First-principles data

Within PBEsol+DMFT, AlMn₂Si [P4/mmm, No. 123] is found to have a γel of 28.092 mJ/(mol K²).